DFT results

We ran DFT-r2SCAN on Dy15AsO24 (No. 146) (remark: 4f moments left out) and found that its net moment is 0.00 μB/formula unit.
When Fe5Co3B4 (Cm) is calculated with DFT (LDA) (remark: doubtful; another spin order may be lower), the net moment per formula unit is 9.47 μB.
We ran DFT-r2SCAN on Hf16Li8N21 (No. 12) and found that its total magnetic moment is 0.00 μB per formula unit.
When Ga2Li (No. 129) is calculated with DFT-r2SCAN, the magnetic moment is 0.00 μB per formula unit.
When SnTl4S3 (No. 33) is calculated with r2SCAN+rVV10, the magnetic moment per formula unit is 0.00 μB.
When PdMn5S8 (No. 12) is calculated with DFT-r2SCAN (remark: the magnetic order is undecided), the net moment is 0.00 μB/formula unit.
When Be5Hg2Mg3F20 (No. 70) is calculated with DFT-r2SCAN, the net magnetic moment is 0.00 μB per formula unit.
We ran DFT-r2SCAN on Zr5In3Ga (P63/mcm) and found that its total spin moment is 0.00 μB per formula unit.